DFT results

Q: What does r2SCAN+U+rVV10 give for trigonal MoSeF₇ in P3m1?
A: The largest atomic moment is 1.68 μB, the magnetisation is 0.00 T and the lead of parallel spins over the best other order is -2 meV per magnetic atom.

Q: What does r2SCAN+rVV10 give for monoclinic V₃Se₅ in C2/c?
A: The largest atomic moment is 1.91 μB, the magnetisation is 0.36 T, the size of the spin polarisation at Fermi level is 100 % and the lead of parallel spins over the best other order is 6 meV per magnetic atom.